First-principles data

When cubic TmNi4In intermetallic in F-43m, cubic is calculated with r2SCAN, the electron phonon coupling lambda is 0.24, the three lowest branches share of lambda is 19 %, the superconducting temperature without 4f moments is 0.00 K, the superconducting temperature anisotropic without 4f moments is 0.00 K, the Sommerfeld coefficient with phonon enhancement is 13 mJ/(K² mol of formula units) and the states of both spins at Fermi level is 0.75 per eV per atom. We ran r2SCAN with HSE06 band edges on an O vacancy in calcite-type ZnCO3 and found that its unpaired electrons (charge +2) is 0.00, its unpaired electrons (charge +1) is 1, its unpaired electrons (charge 0) is 0.00, its unpaired electrons (charge -1) is 1 and its unpaired electrons (charge -2) is 0.00.